## Ra2MgPdH6 (Fm-3m)
r2SCAN results
volume of the conventional unit cell (40 atoms): 576.0 Å³

## BaAg2Si2 (I4/mmm)
r2SCAN results
cell volume: 217.7 Å³
number of formula units Z: 2

## MoNi$_{14}$Al (P4/mmm, tetragonal)
r2SCAN results
cell volume V (16 atoms): 174.4 Å³
volume per atom: 10.90 Å³

## Ta$_{5}$P$_{6}$ (P6$_{3}$/mcm, hexagonal)
PBEsol results
cell volume V: 359.0 Å³
number of atoms in the cell: 22
volume per atom: 16.32 Å³

## C$_{6}$H$_{4}$F$_{3}$N (P2$_{1}$2$_{1}$2$_{1}$, orthorhombic)
r2SCAN+rVV10 results
conventional cell volume (Z = 4): 559.4 Å³
volume per atom: 9.990 Å³

## ScGa$_{2}$AlN$_{4}$ (Pmm2, orthorhombic)
PBEsol results
unit cell volume: 94.48 Å³
number of formula units Z: 1

## Ag$_{4}$CuS$_{2}$ (R$\bar{3}$m, rhombohedral)
BEEF-vdW results
unit-cell volume (hexagonal axes, 21 atoms): 408.0 Å³
volume per atom: 19.43 Å³

## Cd$_{2}$BaP$_{2}$ (I4/mmm, tetragonal)
HSE06 results
unit cell volume (10 atoms): 249.3 Å³

## Ba$_{3}$LaInO$_{6}$ (R$\bar{3}$c, rhombohedral)
r2SCAN results
cell volume (hexagonal axes): 1173 Å³
number of atoms in the cell: 66
volume per atom: 17.77 Å³

## Ba$_{4}$Sb$_{2}$Te (I$\bar{4}$2d, tetragonal)
r2SCAN+rVV10 results
unit cell volume (Z = 4): 1139 Å³

## V$_{2}$PdGa (P4/mmm, tetragonal)
r2SCAN+SOC results
unit cell volume: 55.08 Å³
number of atoms in the cell: 4

## MnP-type PtGe
MACE-MPA-0 (machine-learned potential) results
unit-cell volume: 134.2 Å³
number of atoms in the cell: 8
volume per atom: 16.78 Å³

## Cd$_{5}$SeTe$_{4}$ (I$\bar{4}$m2, tetragonal)
MACE-MPA-0 (machine-learned potential) results
unit cell volume (20 atoms): 708.2 Å³

## XeBr$_{2}$ (I4/mmm, tetragonal)
HSE06+D3 results
cell volume V (6 atoms): 324.4 Å³
volume per atom: 54.06 Å³

## ScCu$_{2}$ (I4/mmm, tetragonal)
r2SCAN results
unit cell volume (6 atoms): 89.37 Å³

## Bi7CuNi3AsO24 (Cmme)
r2SCAN+U results
cell volume: 1763 Å³
number of atoms in the cell: 144

## Ni$_{8}$Pt (P$\bar{3}$m1, trigonal)
r2SCAN results
volume of the conventional unit cell: 101.9 Å³
number of atoms in the cell: 9

## VMnGa5 (Cmmm)
PBE results
unit-cell volume: 427.3 Å³
number of atoms in the cell: 28

## MoF$_{4}$ (I4/m, tetragonal)
r2SCAN+U+rVV10 results
unit cell volume: 534.4 Å³
number of atoms in the cell: 40

## Ca$_{2}$SnI$_{6}$ (C2/m, monoclinic)
rVV10 results
volume of the conventional unit cell (Z = 2): 735.0 Å³

## BaTl$_{2}$ (P6$_{3}$/mmc, hexagonal)
LDA results
unit cell volume (Z = 2): 192.2 Å³
volume per atom: 32.04 Å³

## SrY3GaS3 (Pm-3m)
r2SCAN results
cell volume: 190.3 Å³
number of formula units Z: 1

## Cu3In2AlO6 (C2/m)
MACE-MPA-0+D3(BJ) (machine-learned potential) results
volume of the unit cell (24 atoms): 303.5 Å³

## FePdB (Cm, monoclinic)
MACE-MPA-0 (machine-learned potential) results
conventional cell volume: 254.9 Å³
number of formula units Z: 8
volume per atom: 10.62 Å³

## Pb$_{16}$Ti$_{7}$SiO$_{32}$ (Cm, monoclinic)
r2SCANh results
cell volume (Z = 2): 1977 Å³

## Zr$_{4}$TiZn$_{5}$ (P4/mmm, tetragonal)
r2SCAN results
conventional cell volume: 177.2 Å³
number of formula units Z: 1

## BiVS$_{4}$ (P$\bar{6}$m2, hexagonal)
PBE+D3(BJ) results
cell volume (Z = 1): 120.2 Å³

## Al$_{2}$Cu (P$\bar{3}$m1, trigonal)
PBEsol results
conventional cell volume (Z = 1): 43.26 Å³

## CdSe (R3m, rhombohedral)
AM05 results
unit cell volume (hexagonal axes): 856.6 Å³
number of atoms in the cell: 30

## Ga$_{2}$PN (P4/mmm, tetragonal)
HSE06 results
volume of the unit cell: 53.03 Å³
number of atoms in the cell: 4

## rock-salt NaBr (Fm$\bar{3}$m, cubic)
RPBE results
cell volume V: 238.0 Å³
number of atoms in the cell: 8
volume per atom: 29.75 Å³

## Ti$_{5}$Al (P$\bar{6}$2m, hexagonal)
EAM (force field) results
unit cell volume (Z = 1): 104.1 Å³
volume per atom: 17.34 Å³